Mg2 Pt9 Ru1 (space group P4/mmm, No. 123), neutral boron interstitial defect (B(i)), 24-atom cell
functional: SCAN
density of states within about 0.4 eV of the Fermi energy: 0.813 states/eV per atom

As6 La5 Lu1 (space group C2/m, No. 12)
functional: MS-PBEl
density of states within about 0.4 eV of the Fermi energy: 0.114 states/eV per atom

3R-NbSe2 (space group R3m)
functional: rev-vdW-DF2
density of states within about 0.4 eV of the Fermi energy: 0.739 states/eV per atom

Cd3 Se2 Sn3 Te4 (space group C2/m, No. 12), on the lattice of Pb3Sn3Se2Te4
functional: LDA
density of states within about 0.4 eV of the Fermi energy: 0.207 states/eV per atom

Pb4 Se7 Zn3 (space group R3m, No. 160)
functional: rMS-RPBEl
density of states within about 0.4 eV of the Fermi energy: 0.076 states/eV per atom

Fe12 Ge2 In1 Zn1 (space group I4/mmm, No. 139)
functional: PBEsol
density of states within about 0.4 eV of the Fermi energy: 0.595 states/eV per atom
spin polarization near the Fermi level: -43.23 %
largest atomic spin magnetic moment: 2.439 Bohr magnetons
ΔH_mix relative to Fe6ZnGe (P4/mmm) and Fe6InGe (P4/mmm): 4.073 meV atom⁻¹

Co1 Ru1 Si2 Sr2 (space group P-4m2, No. 115)
functional: HSE12s
density of states within about 0.4 eV of the Fermi energy: 0.437 states/eV per atom

Cd1 Mg1 Rh8 Si2 Zn4 (space group I4/mmm, No. 139)
functional: WC
density of states within about 0.4 eV of the Fermi energy: 0.349 states/eV per atom

Cu1 Mg7 Si4 (space group Pm, No. 6), far pair
functional: LDA
density of states within about 0.4 eV of the Fermi energy: 0.280 states/eV per atom

C3 Ge2 Si3 (space group Pm, No. 6)
functional: r²SCAN+SOC
density of states within about 0.4 eV of the Fermi energy: 0.168 states/eV per atom

Mo1 Rh2 (space group Cmcm, No. 63), neutral oxygen interstitial defect (O(i)), 36-atom cell
functional: HSE06
density of states within about 0.4 eV of the Fermi energy: 0.535 states/eV per atom

Co1 Ni3 Sc6 Zn2 (space group I4mm, No. 107), -0.8% biaxial strain in the (001) plane
functional: PBEsol
density of states within about 0.4 eV of the Fermi energy: 0.697 states/eV per atom
E(ε) − E(0): 1.379 meV atom⁻¹
avg. in-plane stress (+ = tension): -1.521 GPa

AgGa7 (space group Fm-3m)
functional: PBEsol
remark: doubtful
density of states within about 0.4 eV of the Fermi energy: 0.402 states/eV per atom

Ag1 Br12 Ta2 (space group P-1, No. 2)
functional: rVV10
density of states within about 0.4 eV of the Fermi energy: 0.429 states/eV per atom
polycrystalline shear modulus in the Voigt-Reuss-Hill approximation: 8.93 GPa
VRH-averaged elastic modulus E: 23.23 GPa
Poisson's ratio (Hill): 0.300

Ca2 Pt3 Si4 Ta1 (space group C222, No. 21), nickel dopant on a platinum site (Ni(Pt)) (4-fold site), 1 in 9
functional: r2SCAN
density of states within about 0.4 eV of the Fermi energy: 0.391 states/eV per atom

N4 Nb1 Ta2 V1 (space group Pmm2, No. 25)
functional: LDA
density of states within about 0.4 eV of the Fermi energy: 0.154 states/eV per atom

Ag2 Al3 Ni1 (space group P-6m2, No. 187), neutral nickel monovacancy (V(Ni)), 24-atom cell
functional: r2SCAN
density of states within about 0.4 eV of the Fermi energy: 0.276 states/eV per atom

AgCuGa4 (space group P4/mmm), Mg substituting for Ag, 1 in 4
functional: HSE06
density of states within about 0.4 eV of the Fermi energy: 0.261 states/eV per atom

Pd2 Y3 (space group P4/mbm, No. 127), neutral interstitial yttrium (Y(i)), 30-atom cell
functional: r2SCAN
remark: doubtful: a label or description may not fit the structure that was computed
density of states within about 0.4 eV of the Fermi energy: 0.881 states/eV per atom

Ba7Y3C2 (space group Cmmm)
functional: PBEsol
density of states within about 0.4 eV of the Fermi energy: 1.625 states/eV per atom

Ru2Rh3CoAl6 (space group I4/mmm), neutral Ru-on-Rh antisite (site 2 of 2), 24-atom cell
functional: HSE06
density of states within about 0.4 eV of the Fermi energy: 0.211 states/eV per atom

C2 Hf1 V2 (space group Immm, No. 71)
functional: PBEsol
remark: doubtful: it relaxed to a cell whose proportions differ from the given one's by over 8%
density of states within about 0.4 eV of the Fermi energy: 0.380 states/eV per atom

Ba1 Cu3 Pd2 (space group P6/mmm, No. 191)
functional: SG4
density of states within about 0.4 eV of the Fermi energy: 0.324 states/eV per atom

Ca1 La3 Te4 (space group Cmmm, No. 65)
functional: MVS
density of states within about 0.4 eV of the Fermi energy: 0.585 states/eV per atom